GeB2O3F2 in P31m by r2SCAN+rVV10 => shear modulus 59.8 GPa, Young's modulus 142 GPa, Poisson ratio 0.19, density 3.89 g/cm³, hydrostatic bulk modulus 56.5 GPa, universal anisotropy index 2.4
TiPd₆Cu intermetallic in P4/mmm, #123 by r²SCAN => shear modulus 63.0 GPa, Young's modulus 170 GPa, Poisson ratio 0.35, density 10.7 g/cm³, hydrostatic bulk modulus 186 GPa, universal anisotropy index 1.5
BaGa₂Al₂ intermetallic in I4/mmm, #139 by r²SCAN => shear modulus 41.6 GPa, Young's modulus 100 GPa, Poisson ratio 0.21, density 4.89 g/cm³, hydrostatic bulk modulus 56.8 GPa, universal anisotropy index 0.10
CrTeI in P3m1, #156 by r2SCAN+rVV10 => shear modulus 15 GPa, Young's modulus 39 GPa
Ti₂Fe₄Ga₃ intermetallic in P3̄m1, #164 by r²SCAN => shear modulus 57.7 GPa, Young's modulus 150 GPa, Poisson ratio 0.30, density 7.43 g/cm³, hydrostatic bulk modulus 124 GPa, universal anisotropy index 3.0
PtCu2 in P-3m1 by r²SCAN => shear modulus 77 GPa, Young's modulus 204 GPa
CrCoP₂ (chromium cobalt phosphide) in P2₁/m, #11 by r²SCAN => shear modulus 87.7 GPa, Young's modulus 213 GPa, Poisson ratio 0.22, density 5.55 g/cm³, hydrostatic bulk modulus 124 GPa, universal anisotropy index 0.41
actinium bromide in P6₃/m, #176 by r2SCAN+rVV10 => shear modulus 15.3 GPa, Young's modulus 39.3 GPa, Poisson ratio 0.28, density 5.82 g/cm³, hydrostatic bulk modulus 28.7 GPa, universal anisotropy index 0.80 [experiment: density 5.85 g/cm³ (298 K)]
Co₈Ga intermetallic in I4/mmm, #139 by r²SCAN => shear modulus 90.1 GPa, Young's modulus 235 GPa, Poisson ratio 0.30, density 8.99 g/cm³, hydrostatic bulk modulus 197 GPa, universal anisotropy index 1.8
Heusler Ni2NbGa in Fm-3m by r²SCAN => shear modulus 49 GPa, Young's modulus 136 GPa
Ca₂PdAuP₂ (calcium palladium gold phosphide) in P6̄m2, #187 by r²SCAN => shear modulus 38.0 GPa, Young's modulus 98.9 GPa, Poisson ratio 0.30, density 6.05 g/cm³, hydrostatic bulk modulus 76.3 GPa, universal anisotropy index 0.57
MgNi3O7 in R-3 by r2SCAN+U => shear modulus 35 GPa, Young's modulus 95 GPa
Sr3In4Bi4 in Immm by r2SCAN+rVV10 => shear modulus 10.3 GPa, Young's modulus 28.2 GPa, Poisson ratio 0.37, density 7.11 g/cm³, hydrostatic bulk modulus 36.9 GPa, universal anisotropy index 1.7
GdMoO₅ (gadolinium molybdenum oxide) in P2₁/c, #14 by r²SCAN => shear modulus 29.1 GPa, Young's modulus 76.9 GPa, Poisson ratio 0.32, density 5.32 g/cm³, hydrostatic bulk modulus 67.0 GPa, universal anisotropy index 1.1
B33 nitinol in Cmcm, #63 by r²SCAN => shear modulus 44.8 GPa, Young's modulus 123 GPa, Poisson ratio 0.38, density 6.54 g/cm³, hydrostatic bulk modulus 166 GPa, universal anisotropy index 9.1 [experiment: TiNi (austenite, Pm-3m): Young's modulus 83 GPa (approximate), density 6.45 g/cm³ (typical value for wire); TiNi (martensite, P21/m): Poisson's ratio 0.33; TiNi (phase not stated): shear modulus 27 GPa (parent (austenite) phase); TiNi (B2, Pm-3m): bulk modulus 140 GPa]
FeCoCuGe2 in Pmma by r²SCAN => shear modulus 73.3 GPa, Young's modulus 185 GPa, Poisson ratio 0.26, density 8.17 g/cm³, hydrostatic bulk modulus 131 GPa, universal anisotropy index 0.27